First-principles data

Compound	Space group	Functional	RMS Fermi speed [×10⁶ m/s]	Allen–Dynes logarithmically averaged phonon energy [meV]	ħω̄_2 [meV]	λ⟨ω²⟩ [meV²]	Phonon energy ħω where cumulative λ(ω) reaches λ/2 [meV]	ħω_max [meV]
TbNiGe3	Cmmm	r2SCAN	0.70	13	15	100	12	38